First-principles data

Q: What does DFT-PBEsol give for BaCd2Pb3S6 (C2/m, No. 12)?
A: The wavenumber of the lowest-lying optical phonon at the Brillouin zone centre (negative if imaginary) is -30.12 1/cm.

Task: estimate the r2SCAN+rVV10 with HSE06 band edges result for the GeS (100) (Pnma)/CuAlO2 (01-12) (R-3m) heterojunction.
Answer: valence band offset of the film with respect to the substrate 0.691 eV and conduction band offset of the film with respect to the substrate -1.12 eV

Task: estimate the r2SCAN+U result for InGaCr2O6 (R3, No. 146).
Answer: Curie point temperature 35 K, T_MFA 52 K, asymptotic Curie temperature 52 K, bandwidth of spin-wave excitations 20 meV, spin wave stiffness parameter Dsw 18 meV Å² and A_exch 0.41 pJ/m

Q: What does MACE-MPA-0 (machine-learned potential) give for FePt4Pd3 (I4/mmm)?
A: The Hill-averaged shear modulus GH is 74.94 GPa, the Hill Young's modulus EH is 201.4 GPa, the elastic modulus C11 is 277.3 GPa, the elastic modulus C12 is 192.0 GPa, the elastic modulus C13 is 179.0 GPa and the elastic modulus C33 is 284.5 GPa.

Q: What does DFT-r2SCAN give for LiCmCl4 (I4_1/a, No. 88)?
A: The E_hull is 5 meV atom⁻¹, the crystal binding energy relative to isolated atoms is 4.15 eV per atom, the ρ is 4.65 g/cc, the total magnetic moment is 7 μB per formula unit and the formation enthalpy with spin-orbit coupling is -2.371 eV per atom.

Task: estimate the DFT-r2SCAN result for RbBa2ReN4 (P2_1, No. 4).
Answer: theoretical smallest direct gap including spin–orbit coupling (SOC) 3.06 eV

Task: estimate the DFT-r2SCAN result for PdGe/CdS (10-10).
Answer: interfacial energy γ 0.90 J m-2

Q: What does DFT (LDA) give for Rb4Li4SeSTe2 (I4mm, No. 107)?
A: The ΔEf is -1.3 eV per atom.

Task: estimate the r2SCAN+rVV10 result for ZnSe (110) (F-43m) with a Pb2O3 (100) (P2_1/c) overlayer.
Answer: work of separation 0.686 J m-2, shortest distance across the interface 1.96 Å and potential step due to the interface dipole -1.37 eV

Experiment gives RbAuBr4 (phase not stated) a density of 4.92 g/cm³ (pycnometry).
Q: What does r2SCAN+rVV10 give for RbAuBr4 (P2_1/c, No. 14)?
A: The modulus of rigidity (G) is 6.4 GPa, the modulus of elasticity in tension is 16.7 GPa, the Poisson's coefficient ν is 0.31, the ρ is 5.11 g/cc, the modulus of hydrostatic compression is 14.3 GPa and the universal anisotropy index (5G_V/GR + KV/KR − 6) is 0.81.

Task: estimate the DFT-HSE06 result for AuRhSe2 (R-3m).
Answer: theoretical direct gap Eg^dir 1.98 eV, theoretical band gap in the presence of spin-orbit coupling 0.61 eV and theoretical smallest direct gap including spin–orbit coupling (SOC) 1.89 eV

Task: estimate the HISS result for a neutral V_F center (site 1 of 6) in a sheet of CaSb2F12 (30-atom cell).
Answer: theoretical largest eigenvalue gap in the neighborhood of the Fermi level 3.287 eV, theoretical occupied-unoccupied gap 2.896 eV, net spin magnetization integrated over the cell 1 μ_B and maximum local spin moment 0.164 μ_B

Task: estimate the DFT-r2SCAN result for Sc2CoAl3 (P63/mmc).
Answer: total magnetic moment per atom 0.0 μB per atom

Q: What does DFT-r2SCAN give for TiPd9In2 (P4/mmm, No. 123)?
A: The mean atoms-in-molecules (AIM) charge on Ti is 1.60 e, the mean atoms-in-molecules (AIM) charge on Pd is -0.36 e and the mean atoms-in-molecules (AIM) charge on In is 0.83 e.

Q: What does r2SCAN+rVV10 give for HfO2 (110) (Fm-3m) with a TiSi2 (021) (Cmcm) overlayer (remark: this method failed a lab check: work of separation)?
A: The work of separation is 1.23 J m-2.

Q: What does DFT-r2SCAN give for SrRhAs2 (Cmcm, No. 63)?
A: The atomic volume is 21 Å^3/atom.

Q: What does r2SCAN+rVV10 give for C5H8IN3 (P21/c)?
A: The hole effective mass mh* at 4° from the (100) normal is 4.8 m0, the effective hole mass parallel to b is 5.0 m0 and the effective mass of holes at 4° to the c-axis is 31 m0.

Task: estimate the DFT-r2SCAN result for GeSiO4 (Cmmm, No. 65) (at 3 GPa).
Answer: distance from silicon to the furthest atom in its first coordination sphere 1.791 Å and volume change -1.046 %

Task: estimate the DFT-r2SCAN result for Zn2GaSbO6 (R3, No. 146).
Answer: shortest Ga–O distance 1.95 Å, shortest Sb–O distance 1.97 Å and shortest Zn–O distance 1.99 Å

Task: estimate the DFT-r2SCAN result for Co6BP (C2, No. 5).
Answer: mean Co Bader volume 9.9 Å^3, mean B Bader volume 7.9 Å^3 and mean P Bader volume 12.0 Å^3

Task: estimate the DFT-r2SCAN result for Y2MnInC (P4/mmm, No. 123).
Answer: asymptotic Curie temperature -711 K and maximum magnon velocity v_max 93 km/s

Task: estimate the PET-OMAD-S (machine-learned potential) result for Hg4Zn3Se2Te5 (R3m, No. 160) (+2.4% biaxial strain in the (11-20) plane).
Answer: wavenumber of the lowest-lying optical phonon at the Brillouin zone centre (negative if imaginary) 14.45 1/cm

Task: estimate the r2SCAN + spin-orbit coupling result for NaPbBiO3 (P2_1/m, No. 11).
Answer: valence-band spin splitting 0.00 meV, valence-band linear Rashba/Dresselhaus spin-splitting coefficient 0.00 eV Å, energy separation of the spin-split conduction bands 0.00 meV and spin-splitting parameter α of the conduction band 0.00 eV Å

Task: estimate the PET-MAD-S 1.6+D3(BJ) (machine-learned potential) result for Au3NbTe4 (P-43m, No. 215) (-3% biaxial strain in the (110) plane).
Answer: atomic volume 28 Å^3/atom